First-principles data

At the r²SCAN+U level, Al7W8ReO32 (space group P1) shows a magnetic moment per formula unit of 0.00 μB.
According to r2SCAN, La$_2$Y$_4$Se$_{11}$ (lanthanum yttrium selenide) (space group Pm) has a magnetic moment per formula unit of 0.00 μB.
At the r²SCAN+rVV10 level, Rb2RuCl2F4 (space group C2/m) shows a magnetic moment per formula unit of 0.00 μB.
According to r2SCAN, YMg2B2N4Br (space group P-3m1) has a magnetic moment per formula unit of 0.00 μB.
At the PBEsol level, W$_2$Mo$_2$N$_3$ (tungsten molybdenum nitride) (space group R3m) shows a magnetic moment per formula unit of 0.00 μB.
At the WC level, CaRuO$_2$Te (space group P4/mmm) (remark: doubtful) shows a magnetic moment per formula unit of 0.00 μB.
According to r2SCAN, L12 MgAg$_3$ has a magnetic moment per formula unit of 0.00 μB.
According to HSE06, SnReS$_4$ (tin rhenium sulfide) (space group C2/m) (remark: another spin order may be lower) has a magnetic moment per formula unit of 2.93 μB.
At the HSE06+D3 level, In$_2$N$_2$HCl (space group P$\bar{3}$m1) shows a magnetic moment per formula unit of 0.00 μB.
At the LDA level, Fe2CoNi3 (space group P-3m1) (remark: another spin order may be lower) shows a magnetic moment per formula unit of 8.01 μB.
According to r2SCAN, RbCu(SeO$_4$)$_2$ (space group C2/m) has a magnetic moment per formula unit of 0.00 μB.
At the r2SCAN level, KV$_2$O$_5$ (potassium vanadium oxide) (space group P2$_1$/c) (remark: the magnetic order is undecided) shows a magnetic moment per formula unit of 1.00 μB.
At the r2SCAN level, BiCu(CO$_3$)$_2$ (space group P2$_1$) shows a magnetic moment per formula unit of 0.00 μB.
According to r2SCAN, Cs6KAgO2 (space group P-6m2) has a magnetic moment per formula unit of 0.00 μB.
At the r2SCAN level, FeCo4 (space group I4/m) shows a magnetic moment per formula unit of 10.04 μB.
According to HSE06, Fe9Co2Pt (space group P4/mmm) (remark: another spin order may be lower) has a magnetic moment per formula unit of 29.92 μB.
At the r²SCAN+rVV10 level, PbSnTe$_2$ (lead tin telluride) (space group P4/m) shows a magnetic moment per formula unit of 0.00 μB.
According to r2SCAN, L12 Fe$_3$Ge has a magnetic moment per formula unit of 7.74 μB.
According to LDA (VWN), L10 NiPd has a magnetic moment per formula unit of 1.03 μB.
At the r2SCAN level, TlLaThTiO6 (space group P4/nmm) shows a magnetic moment per formula unit of 0.00 μB.
At the r2SCAN level, the Y-Ta-Pd compound Y$_3$TaPd$_{12}$ (space group P4/mmm) shows a magnetic moment per formula unit of 0.00 μB.
At the PBEsol level, SrNiSi$_2$O$_6$ (space group C2/c) (remark: other calculations of this phase find no net moment) shows a magnetic moment per formula unit of 2.0 μB.
At the r2SCAN level, MgCdS$_2$ (magnesium cadmium sulfide) (space group P2$_1$3) shows a magnetic moment per formula unit of 0.00 μB.
According to r²SCAN+rVV10, BiAl3Te3 (space group Cmc2_1) has a magnetic moment per formula unit of 0.00 μB.
According to r2SCAN, the Ta-Mn-Ir-Zn compound TaMnIrZn (space group I$\bar{4}$m2) has a magnetic moment per formula unit of 0.00 μB.
At the r²SCAN+rVV10 level, V$_3$Te$_2$Se$_4$ (space group P3m1) shows a magnetic moment per formula unit of 0.00 μB.
At the r²SCAN+rVV10 level, CsRbPa$_2$S$_6$ (cesium rubidium protactinium sulfide) (space group P2$_1$/m) shows a magnetic moment per formula unit of 0.00 μB.
According to PBE, Sn$_2$O$_2$F$_9$ (space group Immm) has a magnetic moment per formula unit of 1.00 μB.
According to PBE, CaZn2Se3 (space group Cmc21) has a magnetic moment per formula unit of 0.00 μB.
At the r2SCAN level, Au3P3H4 (space group I212121) shows a magnetic moment per formula unit of 0.00 μB.
According to r2SCAN, the Mg-Zr-Ti compound Mg$_2$Zr$_4$Ti (space group Cmmm) has a magnetic moment per formula unit of 0.00 μB.
At the PBEsol level, LaY$_5$W$_4$Sb$_2$O$_{24}$ (space group P2) shows a magnetic moment per formula unit of 0.00 μB.